{"compound": "MgHfIr4Zn2", "space_group": "No. 123", "method": "r²SCAN", "unit cell volume (8 atoms) [Å³]": 117.8}
{"compound": "lautite (CuAsS)", "method": "HSE06", "unit cell volume [Å³]": 235.7, "number of atoms in the cell": 12}
{"compound": "La2TaSbO8", "space_group": "No. 82", "method": "HSE06", "unit cell volume (Z = 2) [Å³]": 340.6}
{"compound": "TiMoGe2Si2", "space_group": "No. 38", "method": "r²SCAN", "unit cell volume [Å³]": 174.5, "number of atoms in the cell": 12, "volume per atom [Å³]": 14.54}
{"compound": "PaOs3", "space_group": "No. 221", "method": "PBE", "cell volume V (Z = 1) [Å³]": 67.60, "volume per atom [Å³]": 16.90}
{"compound": "InTl3C3", "space_group": "No. 187", "method": "PET-MAD-S 1.6 (machine-learned potential)", "cell volume (Z = 1) [Å³]": 140.0}
{"compound": "NaCaLuF6", "space_group": "No. 44", "method": "r²SCAN", "conventional cell volume (Z = 2) [Å³]": 233.1}
{"compound": "CaCoO3", "space_group": "Pm-3m", "method": "PBEsol", "unit cell volume (Z = 1) [Å³]": 50.81}